First-principles data

Q: What does r²SCAN give for Rb<sub>2</sub>TlBiO<sub>4</sub> in I-4, no. 82?
A: The energy above the convex hull is 99 meV per atom, the cohesive energy is 3.35 eV per atom, the volumetric mass density is 6.23 g/cm3 and the spin-orbit-corrected formation energy per atom is -1.133 eV per atom.

Q: What does r2SCAN+rVV10 give for Mg<sub>3</sub>SnSe<sub>4</sub> in I-42m, no. 121?
A: The energy above the convex hull is 151 meV per atom, the cohesive energy is 3.54 eV per atom, the volumetric mass density is 3.68 g/cm3 and the spin-orbit-corrected formation energy per atom is -1.070 eV per atom.

Task: estimate the r²SCAN result for MnGa<sub>2</sub>Se<sub>3</sub>S in P1, no. 1.
Answer: energy above the convex hull 4 meV per atom, cohesive energy 3.60 eV per atom and volumetric mass density 4.51 g/cm3

Task: estimate the r²SCAN result for Rb<sub>2</sub>Pt<sub>3</sub>ZrS<sub>6</sub> in Fmmm, no. 69.
Answer: energy above the convex hull 0.0 meV per atom, cohesive energy 4.69 eV per atom, volumetric mass density 5.82 g/cm3 and spin-orbit-corrected formation energy per atom -1.176 eV per atom

Q: What does r²SCAN give for Cs<sub>2</sub>KEuF<sub>6</sub> in P-1, no. 2?
A: The energy above the convex hull is 0.0 meV per atom, the cohesive energy is 4.35 eV per atom and the volumetric mass density is 4.40 g/cm3.

Task: estimate the r2SCAN+rVV10 result for 1T-PtS2 in P-3m1.
Answer: energy above the convex hull 0.0 meV per atom, cohesive energy 4.54 eV per atom, volumetric mass density 7.68 g/cm3 and spin-orbit-corrected formation energy per atom -0.447 eV per atom
As measured, it has a cohesive energy of 4.25 eV per atom (heats of formation), a density of 7.66 g/cm³ (hexagonal, powder) and a formation enthalpy of -26 kcal/mol (298 K).

Task: estimate the r2SCAN+rVV10 result for C<sub>7</sub>H<sub>12</sub>Cl<sub>6</sub>N<sub>6</sub>O<sub>6</sub> in C2, no. 5.
Answer: energy above the convex hull 134 meV per atom, cohesive energy 4.25 eV per atom and volumetric mass density 1.90 g/cm3

Q: What does r2SCAN+rVV10 give for C<sub>14</sub>H<sub>8</sub>Br<sub>2</sub> in C2/c, no. 15?
A: The energy above the convex hull is 164 meV per atom, the cohesive energy is 5.36 eV per atom and the volumetric mass density is 2.12 g/cm3.

Q: What does r²SCAN give for Hg<sub>4</sub>OF<sub>6</sub> in P6<sub>3</sub>mc, no. 186?
A: The energy above the convex hull is 0.0 meV per atom, the cohesive energy is 2.31 eV per atom, the volumetric mass density is 9.81 g/cm3 and the spin-orbit-corrected formation energy per atom is -1.387 eV per atom.

Q: What does r2SCAN+rVV10 give for berndtite (tin disulfide) in P-3m1, no. 164?
A: The energy above the convex hull is 0.0 meV per atom, the cohesive energy is 3.73 eV per atom, the volumetric mass density is 4.39 g/cm3 and the spin-orbit-corrected formation energy per atom is -0.516 eV per atom.
Measurements on it find a cohesive energy of 3.49 eV per atom (heats of formation), a density of 4.6 g/cm³ (specific gravity relative to water) and a formation enthalpy of -153.6 kJ/mol (hexagonal, 298.15 K).

Task: estimate the r2SCAN+rVV10 result for C3H9AlO9 in R-3.
Answer: energy above the convex hull 66 meV per atom, cohesive energy 4.61 eV per atom and volumetric mass density 1.65 g/cm3

Task: estimate the r²SCAN result for FeSeS in P2/m, no. 10.
Answer: energy above the convex hull 60 meV per atom, cohesive energy 3.74 eV per atom and volumetric mass density 6.14 g/cm3

Task: estimate the r2SCAN+rVV10 result for MnC6O2N6H8 in C2/m.
Answer: energy above the convex hull 295 meV per atom, cohesive energy 4.66 eV per atom and volumetric mass density 1.66 g/cm3

Q: What does r²SCAN give for CuHg(SeO3)2 in P21/c?
A: The energy above the convex hull is 0.0 meV per atom, the cohesive energy is 3.39 eV per atom, the volumetric mass density is 5.80 g/cm3 and the spin-orbit-corrected formation energy per atom is -0.742 eV per atom.

Q: What does r²SCAN give for scotlandite (lead sulfite)?
A: The energy above the convex hull is 100 meV per atom, the cohesive energy is 4.25 eV per atom, the volumetric mass density is 6.47 g/cm3 and the spin-orbit-corrected formation energy per atom is -1.322 eV per atom.
In the lab, it shows a density of 6.37 g/cm³ (scotlandite, monoclinic, directly measured). In the lab, PbSO3 (phase not stated) shows a formation enthalpy of -669.9 kJ/mol (298 K).

Q: What does r2SCAN+rVV10 give for Rb2ZrBr2Cl4 in I4/mmm?
A: The energy above the convex hull is 3 meV per atom, the cohesive energy is 3.94 eV per atom and the volumetric mass density is 3.48 g/cm3.

Task: estimate the r2SCAN+rVV10 result for Sb<sub>2</sub>TeS<sub>2</sub> in R3m, no. 160.
Answer: energy above the convex hull 44 meV per atom, cohesive energy 3.06 eV per atom, volumetric mass density 5.38 g/cm3 and spin-orbit-corrected formation energy per atom -0.201 eV per atom

Task: estimate the r2SCAN+rVV10 result for SrLaO<sub>2</sub>I in Cmcm, no. 63.
Answer: energy above the convex hull 0.0 meV per atom, cohesive energy 5.78 eV per atom, volumetric mass density 5.34 g/cm3 and spin-orbit-corrected formation energy per atom -3.107 eV per atom

Q: What does r2SCAN+rVV10 give for C<sub>11</sub>H<sub>8</sub>IN<sub>3</sub>O<sub>2</sub> in P-1, no. 2?
A: The energy above the convex hull is 301 meV per atom, the cohesive energy is 5.10 eV per atom, the volumetric mass density is 2.01 g/cm3 and the spin-orbit-corrected formation energy per atom is -0.093 eV per atom.

Q: What does r2SCAN+rVV10 give for C4H5O2N3 in P21?
A: The energy above the convex hull is 168 meV per atom, the cohesive energy is 4.84 eV per atom and the volumetric mass density is 1.78 g/cm3.

Q: What does r2SCAN+rVV10 give for TlSnAsF<sub>6</sub> in P3, no. 143?
A: The energy above the convex hull is 92 meV per atom, the cohesive energy is 3.83 eV per atom, the volumetric mass density is 5.43 g/cm3 and the spin-orbit-corrected formation energy per atom is -2.227 eV per atom.

Q: What does r²SCAN give for AgGaO(SeO<sub>4</sub>) in C2/c, no. 15?
A: The energy above the convex hull is 62 meV per atom, the cohesive energy is 3.78 eV per atom and the volumetric mass density is 5.66 g/cm3.

Q: What does r²SCAN give for Ba<sub>2</sub>InO<sub>3</sub>Cl in P4/nmm, no. 129?
A: The energy above the convex hull is 0.0 meV per atom, the cohesive energy is 4.91 eV per atom and the volumetric mass density is 5.80 g/cm3.

Task: estimate the r²SCAN result for magnesium metavanadate in Amm2, no. 38.
Answer: energy above the convex hull 81 meV per atom, cohesive energy 5.72 eV per atom and volumetric mass density 2.77 g/cm3

Task: estimate the r²SCAN result for calcium fluoroberyllate in I4<sub>1</sub>/a, no. 88.
Answer: energy above the convex hull 12 meV per atom, cohesive energy 5.46 eV per atom and volumetric mass density 3.20 g/cm3

Q: What does r2SCAN+rVV10 give for KTlHfTe3 in P21/m?
A: The energy above the convex hull is 0.0 meV per atom, the cohesive energy is 3.84 eV per atom, the volumetric mass density is 6.64 g/cm3 and the spin-orbit-corrected formation energy per atom is -0.903 eV per atom.

Q: What does r2SCAN+rVV10 give for CsAcSeS in R3m?
A: The energy above the convex hull is 28 meV per atom, the cohesive energy is 4.72 eV per atom, the volumetric mass density is 5.37 g/cm3 and the spin-orbit-corrected formation energy per atom is -2.118 eV per atom.

Q: What does r2SCAN+U give for Cs<sub>2</sub>Ce<sub>3</sub>Br<sub>8</sub> in P-1, no. 2?
A: The energy above the convex hull is 34 meV per atom and the volumetric mass density is 4.09 g/cm3.

Q: What does r2SCAN+rVV10 give for K<sub>2</sub>CuVS<sub>4</sub> in Fddd, no. 70?
A: The energy above the convex hull is 0.0 meV per atom, the cohesive energy is 4.10 eV per atom and the volumetric mass density is 2.78 g/cm3.

Q: What does r²SCAN give for CaAl9ZrO15(BO3) in P63/m?
A: The energy above the convex hull is 0.0 meV per atom, the cohesive energy is 6.57 eV per atom and the volumetric mass density is 4.01 g/cm3.
When it is measured, the density is 4.01 g/cm³ (painite, printed as specific gravity).

Q: What does r2SCAN+rVV10 give for LaNpCl<sub>6</sub> in P-6, no. 174?
A: The energy above the convex hull is 25 meV per atom, the cohesive energy is 4.80 eV per atom, the volumetric mass density is 4.75 g/cm3 and the spin-orbit-corrected formation energy per atom is -2.643 eV per atom.

Q: What does r²SCAN give for Sr2AlNbO6 in Fm-3m?
A: The energy above the convex hull is 0.0 meV per atom, the cohesive energy is 6.36 eV per atom and the volumetric mass density is 5.50 g/cm3.